DFT results

1. tetragonal CdPbAs2 in P-4m2: PBEsol frequency of the lowest Γ-point optical mode (negative values denote imaginary frequencies) 32.60 1/cm, average linear CTE at room temperature 4.333 ppm/°C, macroscopic Grüneisen parameter at room temperature 0.472, constant-pressure heat capacity (Cp) at room temperature 96.88 J/(mol K), entropy S at T = 298.15 K 176.68 J/(mol K)
2. antifluorite sodium sulfide (Na2S): LDA frequency of the lowest Γ-point optical mode (negative values denote imaginary frequencies) 198.5 1/cm, average linear CTE at room temperature 23.47 ppm/°C, macroscopic Grüneisen parameter at room temperature 1.328, constant-pressure heat capacity (Cp) at room temperature 72.03 J/(mol K), entropy S at T = 298.15 K 92.28 J/(mol K); vs measured: heat capacity = 20.299 cal/(mol K) (298 K), standard entropy = 96.2 J/(mol K) (298.15 K)
3. tetragonal Y2ZrAs3 in I4/mmm: PET-OMAD-S (machine-learned potential) frequency of the lowest Γ-point optical mode (negative values denote imaginary frequencies) 79.52 1/cm, average linear CTE at room temperature 14.19 ppm/°C, macroscopic Grüneisen parameter at room temperature 2.235, constant-pressure heat capacity (Cp) at room temperature 145.92 J/(mol K), entropy S at T = 298.15 K 204.66 J/(mol K)
4. delta-AuSn: PBEsol frequency of the lowest Γ-point optical mode (negative values denote imaginary frequencies) 53.64 1/cm, average linear CTE at room temperature 14.04 ppm/°C, basal-plane linear expansion coefficient α_⊥ at room temperature 16.49 ppm/°C, linear thermal expansivity along c at room temperature 9.141 ppm/°C, macroscopic Grüneisen parameter at room temperature 2.077, constant-pressure heat capacity (Cp) at room temperature 50.72 J/(mol K); vs measured: heat capacity = 49.41 J/(mol K) (298 K)
5. cubic ScCu4In in F-43m: r²SCAN frequency of the lowest Γ-point optical mode (negative values denote imaginary frequencies) 111.9 1/cm, average linear CTE at room temperature 13.68 ppm/°C, macroscopic Grüneisen parameter at room temperature 1.914, constant-pressure heat capacity (Cp) at room temperature 145.02 J/(mol K), entropy S at T = 298.15 K 201.66 J/(mol K)
6. orthorhombic ZrPtSi in Pnma: PET-OMAD-S (machine-learned potential) frequency of the lowest Γ-point optical mode (negative values denote imaginary frequencies) 83.05 1/cm, average linear CTE at room temperature 8.606 ppm/°C, macroscopic Grüneisen parameter at room temperature 1.964, constant-pressure heat capacity (Cp) at room temperature 68.94 J/(mol K), entropy S at T = 298.15 K 89.40 J/(mol K)
7. FeB-type lanthanum monosilicide (LaSi): PET-OMAD-S (machine-learned potential) frequency of the lowest Γ-point optical mode (negative values denote imaginary frequencies) 81.50 1/cm, average linear CTE at room temperature 12.60 ppm/°C, macroscopic Grüneisen parameter at room temperature 1.573, constant-pressure heat capacity (Cp) at room temperature 47.90 J/(mol K), entropy S at T = 298.15 K 70.60 J/(mol K); vs measured: linear thermal expansion coefficient = 8.3 10⁻⁶/K (293 to 793 K)
8. orthorhombic ScGe2NbO6 in Amm2: PBEsol frequency of the lowest Γ-point optical mode (negative values denote imaginary frequencies) 88.51 1/cm, mean electronic dielectric constant ε_∞ 5.432, average linear CTE at room temperature 3.531 ppm/°C, macroscopic Grüneisen parameter at room temperature 0.392, constant-pressure heat capacity (Cp) at room temperature 198.6 J/(mol K), entropy S at T = 298.15 K 223.0 J/(mol K)
9. NbIrSi in F-43m: PBEsol frequency of the lowest Γ-point optical mode (negative values denote imaginary frequencies) 236.5 1/cm, average linear CTE at room temperature 5.021 ppm/°C, macroscopic Grüneisen parameter at room temperature 1.525, constant-pressure heat capacity (Cp) at room temperature 67.65 J/(mol K), entropy S at T = 298.15 K 78.99 J/(mol K), signed birefringence (n_ε − n_ω) 0.000
10. rhombohedral yttrium scandate (YScO3) in R3c: PBEsol frequency of the lowest Γ-point optical mode (negative values denote imaginary frequencies) 166.7 1/cm, average linear CTE at room temperature 6.121 ppm/°C, basal-plane linear expansion coefficient α_⊥ at room temperature 6.011 ppm/°C, linear thermal expansivity along c at room temperature 6.339 ppm/°C, macroscopic Grüneisen parameter at room temperature 1.058, constant-pressure heat capacity (Cp) at room temperature 99.45 J/(mol K)
11. hexagonal TaVB4 in P6/mmm: PET-OMAD-S (machine-learned potential) frequency of the lowest Γ-point optical mode (negative values denote imaginary frequencies) 179.6 1/cm, average linear CTE at room temperature 6.130 ppm/°C, basal-plane linear expansion coefficient α_⊥ at room temperature 14.88 ppm/°C, linear thermal expansivity along c at room temperature -11.36 ppm/°C, macroscopic Grüneisen parameter at room temperature 1.462, constant-pressure heat capacity (Cp) at room temperature 96.84 J/(mol K)
12. hexagonal tin arsenide (SnAs) in P63/mmc: PBEsol frequency of the lowest Γ-point optical mode (negative values denote imaginary frequencies) 65.23 1/cm, average linear CTE at room temperature 15.55 ppm/°C, basal-plane linear expansion coefficient α_⊥ at room temperature 14.54 ppm/°C, linear thermal expansivity along c at room temperature 17.57 ppm/°C, macroscopic Grüneisen parameter at room temperature 1.871, constant-pressure heat capacity (Cp) at room temperature 50.30 J/(mol K)
13. cubic Ti3W5 in Im-3m: r²SCAN frequency of the lowest Γ-point optical mode (negative values denote imaginary frequencies) 110.7 1/cm, average linear CTE at room temperature 6.311 ppm/°C, macroscopic Grüneisen parameter at room temperature 1.710, constant-pressure heat capacity (Cp) at room temperature 196.08 J/(mol K), entropy S at T = 298.15 K 271.28 J/(mol K)
14. orthorhombic silver(III) oxide (Ag2O3) in Fdd2: PET-OMAD-S (machine-learned potential) frequency of the lowest Γ-point optical mode (negative values denote imaginary frequencies) 98.93 1/cm, average linear CTE at room temperature 9.692 ppm/°C, macroscopic Grüneisen parameter at room temperature 0.833, constant-pressure heat capacity (Cp) at room temperature 99.50 J/(mol K), entropy S at T = 298.15 K 108.65 J/(mol K)
15. tetragonal In3GaSb4 in I-42m: r²SCAN frequency of the lowest Γ-point optical mode (negative values denote imaginary frequencies) 43.98 1/cm, average linear CTE at room temperature 5.752 ppm/°C, macroscopic Grüneisen parameter at room temperature 0.662, constant-pressure heat capacity (Cp) at room temperature 193.28 J/(mol K), entropy S at T = 298.15 K 339.20 J/(mol K)
16. monoclinic Sc2GaN3 in P21/m: PET-OMAD-S (machine-learned potential) frequency of the lowest Γ-point optical mode (negative values denote imaginary frequencies) 98.85 1/cm, average linear CTE at room temperature 10.72 ppm/°C, macroscopic Grüneisen parameter at room temperature 2.197, constant-pressure heat capacity (Cp) at room temperature 118.14 J/(mol K), entropy S at T = 298.15 K 106.68 J/(mol K)
17. tetragonal MoPt3 in P4/mmm: PBEsol frequency of the lowest Γ-point optical mode (negative values denote imaginary frequencies) 81.59 1/cm, average linear CTE at room temperature 7.997 ppm/°C, macroscopic Grüneisen parameter at room temperature 2.583, constant-pressure heat capacity (Cp) at room temperature 99.60 J/(mol K), entropy S at T = 298.15 K 147.68 J/(mol K)
18. tetragonal YIn2AlN4 in I-4: PET-OMAD-S (machine-learned potential) frequency of the lowest Γ-point optical mode (negative values denote imaginary frequencies) 122.9 1/cm, average linear CTE at room temperature 3.497 ppm/°C, macroscopic Grüneisen parameter at room temperature 0.679, constant-pressure heat capacity (Cp) at room temperature 151.68 J/(mol K), entropy S at T = 298.15 K 160.40 J/(mol K)
19. MoAs2 in C2/m, at 5 GPa: r²SCAN frequency of the lowest Γ-point optical mode (negative values denote imaginary frequencies) 147.6 1/cm, average linear CTE at room temperature 6.897 ppm/°C, macroscopic Grüneisen parameter at room temperature 1.526, constant-pressure heat capacity (Cp) at room temperature 70.20 J/(mol K), entropy S at T = 298.15 K 84.51 J/(mol K)
20. trigonal CaBi2O6 in P-31m: PET-OMAD-S (machine-learned potential) frequency of the lowest Γ-point optical mode (negative values denote imaginary frequencies) 72.45 1/cm, average linear CTE at room temperature 7.030 ppm/°C, macroscopic Grüneisen parameter at room temperature 0.675, constant-pressure heat capacity (Cp) at room temperature 182.34 J/(mol K), entropy S at T = 298.15 K 205.56 J/(mol K)
21. RuCu in P4/mmm: PBEsol frequency of the lowest Γ-point optical mode (negative values denote imaginary frequencies) 166.8 1/cm, average linear CTE at room temperature 10.78 ppm/°C, macroscopic Grüneisen parameter at room temperature 2.391, constant-pressure heat capacity (Cp) at room temperature 50.04 J/(mol K), entropy S at T = 298.15 K 66.16 J/(mol K)
22. cubic FeCoAl2 in Fm-3m, at a pressure of 5 GPa: r²SCAN frequency of the lowest Γ-point optical mode (negative values denote imaginary frequencies) 270.2 1/cm, average linear CTE at room temperature 7.196 ppm/°C, macroscopic Grüneisen parameter at room temperature 1.482, constant-pressure heat capacity (Cp) at room temperature 86.08 J/(mol K), entropy S at T = 298.15 K 78.92 J/(mol K)
23. tetragonal magnesium boron nitride (Mg3BN3) in P4/mmm, at a pressure of 10 GPa: r²SCAN frequency of the lowest Γ-point optical mode (negative values denote imaginary frequencies) 149.8 1/cm, average linear CTE at room temperature 7.644 ppm/°C, basal-plane linear expansion coefficient α_⊥ at room temperature 8.533 ppm/°C, linear thermal expansivity along c at room temperature 5.867 ppm/°C, macroscopic Grüneisen parameter at room temperature 1.359, constant-pressure heat capacity (Cp) at room temperature 117.46 J/(mol K)
24. cubic Li2CuSb in F-43m: PBEsol frequency of the lowest Γ-point optical mode (negative values denote imaginary frequencies) 130.9 1/cm, average linear CTE at room temperature 23.53 ppm/°C, macroscopic Grüneisen parameter at room temperature 1.709, constant-pressure heat capacity (Cp) at room temperature 93.00 J/(mol K), entropy S at T = 298.15 K 120.40 J/(mol K)